Formula  Space group  Theory  Result
W-Pd-Ni compound WPdNi4  F-43m  HSE06  unit cell volume 280.5 Å³; number of formula units Z 4
Ag-Zn-Al compound Ag3ZnAl4  Immm  r2SCAN  conventional cell volume (16 atoms) 274.4 Å³
Ta-Pt compound TaPt  P4/mmm  r2SCAN  conventional cell volume (2 atoms) 32.24 Å³; volume per atom 16.12 Å³
B2 HfRu  Pm-3m  revTPSS  volume of the unit cell 33.08 Å³; number of formula units Z 1; volume per atom 16.54 Å³